DFT results

[PBE+D3(BJ)] monoclinic In₆Se₅S [Cm, no. 8], 2D sheet, 1-layer slab: cleavage energy E_cl = 0.30 J/m^2
[PET-MAD-S 1.6 (machine-learned potential)] rhombohedral InBPSb [R3m, no. 160], +3% isotropic strain within the (0001) plane: atomic volume = 22.8 Å³/atom